HSE06 predicts that SrLa2TiO6 (C2/m) has a calculated lowest direct band-gap energy E_dir of 4.865 eV. r2SCAN+U predicts that monoclinic MnO6Tb2Zn (P21/c, monoclinic) (remark: 4f levels left out) has an energy above hull (E_hull) of 0.0 meV per atom, a calculated density of 8.03 g cm⁻³ and a net moment of the non-4f electrons of 3 μB per formula unit. PET-MAD-S 1.6 (machine-learned potential) gives Al7P2Bi3Sb2 (R3m) a minimum optical phonon frequency ω_min at the Γ point (imaginary modes negative) of 27.96 1/cm. r2SCAN+rVV10 with HSE06 band edges predicts that calcium pyrotantalate (110) deposited on lead sulfide (110) has a valence-band edge of Ca2Ta2O7 above that of PbS of -2.72 eV and a conduction-band edge of Ca2Ta2O7 above that of PbS of 0.547 eV.